First-principles data

## SnPdCu2S4 (I-42m, No. 121)
r2SCAN results
spin polarisation at the Fermi level: 2 %